When the Ba-Mg-Pd-Al compound BaMgPdAl [R3m, no. 160] is calculated with DFT (r2SCAN), the E_hull is 101 meV per atom, the atomization energy per atom is 3.30 eV atom⁻¹, the density of states at the Fermi level is 0.68 per eV per atom, the band value of the electronic specific heat coefficient is 6.44 mJ/(mol K²) and the calculated density is 4.48 g/cm3.
When Mn2IrO6 (manganese iridium oxide) [Pnnm, no. 58] is calculated with r²SCAN+U, the E_hull is 74 meV per atom, the density of states at the Fermi level is 0.04 per eV per atom, the band value of the electronic specific heat coefficient is 0.90 mJ/(mol K²), the calculated density is 7.18 g/cm3 and the formation energy per atom including spin-orbit coupling is -1.506 eV atom⁻¹.